First-principles data

crystal, symmetry, theory, remark, mixing energy relative to Mo2P and Mo2C in the I4/mcm structure [meV/atom]
Mo8C3P, No. 89, PBEsol, doubtful: the cell and its end members may not have kept one structure, 51.93